First-principles data

crystal; space group; theory; result
SrSi3O7; P21; HSE06; unit cell volume (Z = 2) 325.8 Å³
In₄C; P2₁/m, #11; r2SCAN; unit cell volume (Z = 16) 1852 Å³
layered LiRhO₂; R3̄m, #166; PET-MAD-S 1.6+D3(BJ) (machine-learned potential); unit cell volume (hexagonal axes, Z = 3) 109.9 Å³
LaTaON₂ (lanthanum tantalum oxynitride); Pna2₁, #33; PBE; conventional cell volume (20 atoms) 269.8 Å³